Sc2Se3 (space group R-3), at 600 K | DFT-r2SCAN | lattice thermal conductivity κ_L: 2.2 W m⁻¹ K⁻¹ | κ_L (isotopically pure): 2.2 W m⁻¹ K⁻¹ | lattice thermal conductivity including grain-boundary scattering (100 nm grains): 1.7 W m⁻¹ K⁻¹ | thermal diffusivity due to phonons: 1.3 mm²/s | constant-volume heat capacity: 1.66 MJ/(m³ K) | heat-capacity-weighted anharmonic linewidth (% of frequency): 3.5
BaAgBiSe3 (space group P21/m, no. 11), T/K = 300 | r²SCAN+rVV10 | lattice thermal conductivity (κ_l) along [100]: 0.70 W m⁻¹ K⁻¹ | lattice contribution to the b-axis thermal conductivity: 1.3 W m⁻¹ K⁻¹ | c-axis phonon thermal conductivity k_ph: 0.82 W m⁻¹ K⁻¹
Ba6Te2Se3S (space group C2/m, no. 12), T/K = 600 | r²SCAN+rVV10 | lattice thermal conductivity κ_L: 1.5 W m⁻¹ K⁻¹ | κ_L (isotopically pure): 1.5 W m⁻¹ K⁻¹ | lattice thermal conductivity including grain-boundary scattering (100 nm grains): 1.2 W m⁻¹ K⁻¹ | thermal diffusivity due to phonons: 1.4 mm²/s | constant-volume heat capacity: 1.09 MJ/(m³ K) | heat-capacity-weighted anharmonic linewidth (% of frequency): 4.9
Sr6YAl(BO3)6 (space group R-3, no. 148), T/K = 600 | DFT-r2SCAN | lattice thermal conductivity κ_L: 1.5 W m⁻¹ K⁻¹ | κ_L (isotopically pure): 1.5 W m⁻¹ K⁻¹ | lattice thermal conductivity including grain-boundary scattering (100 nm grains): 1.3 W m⁻¹ K⁻¹ | thermal diffusivity due to phonons: 0.49 mm²/s | constant-volume heat capacity: 2.94 MJ/(m³ K) | heat-capacity-weighted anharmonic linewidth (% of frequency): 4.9
Ga2TeSe2 (space group I41md), at 300 K | r²SCAN+rVV10 | lattice thermal conductivity (κ_l) along [100]: 3.1 W m⁻¹ K⁻¹ | lattice contribution to the b-axis thermal conductivity: 3.1 W m⁻¹ K⁻¹ | c-axis phonon thermal conductivity k_ph: 3.0 W m⁻¹ K⁻¹
AgMnO2 (space group C2/m), at 600 K | r²SCAN+U | lattice thermal conductivity (κ_l) along [100]: 4.0 W m⁻¹ K⁻¹ | lattice contribution to the b-axis thermal conductivity: 14 W m⁻¹ K⁻¹ | c-axis phonon thermal conductivity k_ph: 12 W m⁻¹ K⁻¹
Mg2GaTaN4 (space group Pmn21, no. 31), T/K = 600 | DFT-r2SCAN | lattice thermal conductivity κ_L: 21 W m⁻¹ K⁻¹ | κ_L (isotopically pure): 21 W m⁻¹ K⁻¹ | lattice thermal conductivity including grain-boundary scattering (100 nm grains): 10 W m⁻¹ K⁻¹ | thermal diffusivity due to phonons: 7.0 mm²/s | constant-volume heat capacity: 2.97 MJ/(m³ K) | heat-capacity-weighted anharmonic linewidth (% of frequency): 1.3
Y2ZnO4 (space group C2/m), at 300 K | DFT-r2SCAN | lattice thermal conductivity κ_L: 2.1 W m⁻¹ K⁻¹ | κ_L (isotopically pure): 2.1 W m⁻¹ K⁻¹ | lattice thermal conductivity including grain-boundary scattering (100 nm grains): 1.7 W m⁻¹ K⁻¹ | thermal diffusivity due to phonons: 0.89 mm²/s | constant-volume heat capacity: 2.38 MJ/(m³ K) | heat-capacity-weighted anharmonic linewidth (% of frequency): 7.5
Ba2RuO2Se2 (space group C2/m), at 300 K | DFT-r2SCAN | lattice thermal conductivity κ_L: 4.4 W m⁻¹ K⁻¹ | κ_L (isotopically pure): 4.5 W m⁻¹ K⁻¹ | lattice thermal conductivity including grain-boundary scattering (100 nm grains): 3.1 W m⁻¹ K⁻¹ | thermal diffusivity due to phonons: 2.6 mm²/s | constant-volume heat capacity: 1.68 MJ/(m³ K) | heat-capacity-weighted anharmonic linewidth (% of frequency): 1.5
LiMoO2(PO4) (space group P21/c), at 300 K | DFT-r2SCAN | lattice thermal conductivity κ_L: 1.4 W m⁻¹ K⁻¹ | κ_L (isotopically pure): 1.5 W m⁻¹ K⁻¹ | lattice thermal conductivity including grain-boundary scattering (100 nm grains): 1.3 W m⁻¹ K⁻¹ | thermal diffusivity due to phonons: 0.65 mm²/s | constant-volume heat capacity: 2.23 MJ/(m³ K) | heat-capacity-weighted anharmonic linewidth (% of frequency): 6.3
BaSnOTe (space group Pnma), at 300 K | r²SCAN+rVV10 | lattice thermal conductivity (κ_l) along [100]: 0.75 W m⁻¹ K⁻¹ | lattice contribution to the b-axis thermal conductivity: 1.3 W m⁻¹ K⁻¹ | c-axis phonon thermal conductivity k_ph: 1.0 W m⁻¹ K⁻¹
LiNb3O8 (space group P21/c), at 300 K | DFT-r2SCAN | lattice thermal conductivity (κ_l) along [100]: 2.4 W m⁻¹ K⁻¹ | lattice contribution to the b-axis thermal conductivity: 3.4 W m⁻¹ K⁻¹ | c-axis phonon thermal conductivity k_ph: 2.4 W m⁻¹ K⁻¹
C15 NbCo2, T/K = 600 | DFT-r2SCAN (remark: metallic, and in good metals electrons carry most of the heat; the lattice part leaves out scattering by electrons, so may be too high) | lattice thermal conductivity κ_L: 8.6 W m⁻¹ K⁻¹ | κ_L (isotopically pure): 8.6 W m⁻¹ K⁻¹ | lattice thermal conductivity including grain-boundary scattering (100 nm grains): 6.9 W m⁻¹ K⁻¹ | thermal diffusivity due to phonons: 2.7 mm²/s | constant-volume heat capacity: 3.13 MJ/(m³ K) | heat-capacity-weighted anharmonic linewidth (% of frequency): 1.0
MgNiPt2O6 (space group Cmmm, no. 65), T/K = 300 | r²SCAN+U | lattice thermal conductivity (κ_l) along [100]: 29 W m⁻¹ K⁻¹ | lattice contribution to the b-axis thermal conductivity: 22 W m⁻¹ K⁻¹ | c-axis phonon thermal conductivity k_ph: 42 W m⁻¹ K⁻¹
Zn4SeS3 (space group P-43m), at 600 K | DFT-r2SCAN | lattice thermal conductivity κ_L: 9.0 W m⁻¹ K⁻¹ | κ_L (isotopically pure): 9.2 W m⁻¹ K⁻¹ | lattice thermal conductivity including grain-boundary scattering (100 nm grains): 4.4 W m⁻¹ K⁻¹ | thermal diffusivity due to phonons: 4.5 mm²/s | constant-volume heat capacity: 1.99 MJ/(m³ K) | heat-capacity-weighted anharmonic linewidth (% of frequency): 3.7
TaOBr2Cl (space group C2/m, no. 12), T/K = 300 | r²SCAN+rVV10 | lattice thermal conductivity κ_L: 2.8 W m⁻¹ K⁻¹ | κ_L (isotopically pure): 2.8 W m⁻¹ K⁻¹ | lattice thermal conductivity including grain-boundary scattering (100 nm grains): 2.4 W m⁻¹ K⁻¹ | thermal diffusivity due to phonons: 1.8 mm²/s | constant-volume heat capacity: 1.51 MJ/(m³ K) | heat-capacity-weighted anharmonic linewidth (% of frequency): 2.7